Simulation summary

cubic double perovskite barium magnesium tungstate; r2SCAN (remark: of the electrons alone, at long wavelengths); refractive index: 2.05
chalcopyrite cadmium silicon arsenide; r²SCANh (remark: of the electrons alone, at long wavelengths); refractive index: 3.24; birefringence: 0.0199
Sr2CuO2Br2 (space group I4/mmm), on the r2SCAN+U+rVV10 structure; r²SCAN+U+rVV10 with independent particles and G0W0's gap, at long wavelengths; refractive index: 2.05; birefringence: 0.167